Computed values

Q: What does r2SCAN+rVV10 give for CsLiCe2S4 (Cmcm)?
A: The net spin moment is 0.00 μB/atom.

Q: What does HSE give for GaNbO4 (gallium orthoniobate) (C2/m, #12)?
A: The net spin moment is 0.00 μB/atom.

Task: estimate the r²SCAN result for Au2AsP2 (C2/m, #12).
Answer: net spin moment 0.00 μB/atom

Task: estimate the r2SCAN+rVV10 result for TaFeSe3 (Cmc21, #36).
Answer: net spin moment 0.00 μB/atom

Task: estimate the r2SCAN+rVV10 result for In2PdSe4 (R-3m, #166).
Answer: net spin moment 0.00 μB/atom

Q: What does r²SCAN give for TlOCN (Ima2, #46)?
A: The net spin moment is 0.00 μB/atom.

Q: What does r²SCAN give for U3CuO10 (P-1, #2)?
A: The net spin moment is 0.00 μB/atom.

Q: What does r²SCAN give for SrPdNpO6 (P-31c)?
A: The net spin moment is 0.11 μB/atom.